DFT results

Calculations on KCuF₆ (potassium copper fluoride) [R3̄, no. 148] with PET-MAD-S 1.6 (machine-learned potential) yield a cell volume (hexagonal axes) of 326.6 Å³ and a number of atoms in the cell of 24.
Calculations on HgZnS₂ (mercury zinc sulfide) [Pna2₁, no. 33] with MACE-MPA-0 (machine-learned potential) yield a volume of the unit cell of 371.9 Å³ and a number of formula units Z of 4.
Calculations on intermetallic Al₂Ir [Pmmm, no. 47] with r2SCAN meta-GGA yield a unit cell volume of 84.88 Å³ and a number of formula units Z of 2.
With r2SCAN meta-GGA, we obtain for intermetallic Ca₂Mn₃Fe [C2, no. 5] a cell volume V (Z = 2) of 250.4 Å³.
With MEAM (force field), we obtain for intermetallic PtNi₂ [I4₁/amd, no. 141] a unit cell volume of 295.7 Å³ and a number of formula units Z of 8.
With r2SCAN meta-GGA, we obtain for Ba2InF7 [P21/c] a conventional cell volume of 643.2 Å³ and a number of formula units Z of 4.
Calculations on Ag2CuRu [P4mm] with HSE06 hybrid DFT yield a cell volume of 60.02 Å³, a number of formula units Z of 1 and a volume per atom of 15.00 Å³.
Calculations on L10 FeNi with SevenNet-0 (machine-learned potential) yield a volume of the conventional unit cell of 22.60 Å³ and a number of formula units Z of 1.
With DFT-LDA, we obtain for InGaZnO₄ (indium gallium zinc oxide) [R3m, no. 160] a volume of the unit cell (hexagonal axes) of 237.2 Å³ and a number of formula units Z of 3.
With r2SCAN meta-GGA, we obtain for intermetallic PdCu₅ [Amm2, no. 38] a volume of the conventional unit cell of 145.7 Å³, a number of atoms in the cell of 12 and a volume per atom of 12.14 Å³.
Calculations on MgFeAs (magnesium iron arsenide) [P4/nmm, no. 129] with r2SCAN meta-GGA yield a unit cell volume of 97.14 Å³ and a number of formula units Z of 2.
Calculations on SnGeTi2O8 [Pmmm] with GGA-PBEsol yield a unit cell volume (12 atoms) of 127.2 Å³.
Calculations on LaNi2As2 [I4/mmm] with r2SCAN meta-GGA yield a unit cell volume of 173.5 Å³, a number of formula units Z of 2 and a volume per atom of 17.35 Å³.
Calculations on CuVOTe [P4/nmm] with GGA-PBE yield a unit cell volume (Z = 2) of 130.6 Å³.
With HSE06 hybrid DFT, we obtain for Cu2HgSiS4 [I-4] a cell volume (16 atoms) of 314.4 Å³.
With r2SCAN meta-GGA, we obtain for intermetallic MgTaOs₂ [Fm3̄m, no. 225] a cell volume of 244.8 Å³ and a number of atoms in the cell of 16.
With WC, we obtain for AuInS₂ (gold indium sulfide) [R3̄m, no. 166] a volume of the unit cell (hexagonal axes) of 287.0 Å³ and a number of atoms in the cell of 12.
With GGA-PBE, we obtain for gray antimony (Sb) a unit-cell volume (hexagonal axes, 6 atoms) of 191.2 Å³.
With rVV10, we obtain for La₂FeNiO₆ (lanthanum iron nickel oxide) [R3̄, no. 148] a unit-cell volume (hexagonal axes) of 356.4 Å³, a number of formula units Z of 3 and a volume per atom of 11.88 Å³.
With PET-MAD-S 1.6 (machine-learned potential), we obtain for Nb6WAl [Cmmm] a unit cell volume (16 atoms) of 281.6 Å³ and a volume per atom of 17.60 Å³.
With TM, we obtain for intermetallic Mg₂PtPd [Cmmm, no. 65] a unit cell volume (Z = 2) of 122.8 Å³.
With r2SCAN meta-GGA, we obtain for MnFe₃Si₈ (manganese iron silicide) [P4/mmm, no. 123] a unit cell volume (Z = 1) of 148.7 Å³.
With r2SCAN+rVV10, we obtain for LiInO₂ (lithium indium oxide) [I4₁/amd, no. 141] a cell volume V (16 atoms) of 171.8 Å³.
Calculations on CaAgAs [P-62m] with GGA-PBE yield a cell volume V of 196.0 Å³ and a number of atoms in the cell of 9.
Calculations on SnGe3 [Imm2] with r2SCAN meta-GGA yield a unit cell volume of 412.4 Å³, a number of atoms in the cell of 16 and a volume per atom of 25.77 Å³.
Calculations on GaN (gallium nitride) with GFN1-xTB (tight binding) yield a volume of the unit cell (4 atoms) of 51.83 Å³.
Calculations on V6As5P [P-62m] with SevenNet-0 (machine-learned potential) yield a unit cell volume of 180.1 Å³, a number of atoms in the cell of 12 and a volume per atom of 15.01 Å³.
With vdW-DF2, we obtain for LaNi₂BiC (lanthanum nickel bismuth carbide) [Cmcm, no. 63] a volume of the conventional unit cell (20 atoms) of 407.0 Å³.
With r2SCAN meta-GGA, we obtain for TiTa₂V₂C₃ (titanium tantalum vanadium carbide) [R3̄m, no. 166] a unit cell volume (hexagonal axes, 24 atoms) of 283.4 Å³.
Calculations on MgIr2CoC [P4/mmm] with MACE-MPA-0 (machine-learned potential) yield a volume of the unit cell of 63.03 Å³, a number of formula units Z of 1 and a volume per atom of 12.61 Å³.
With GGA-PBEsol, we obtain for GaAl₄PAs₄ [Imm2, no. 44] a unit cell volume of 447.1 Å³ and a number of atoms in the cell of 20.
Calculations on AuAsI [P-1] with r2SCAN+rVV10 yield a unit cell volume of 181.1 Å³ and a number of atoms in the cell of 6.